- hexagonal Zr3Co2Au3 [P-62m]: r²SCAN Curie Weiss temperature 150 K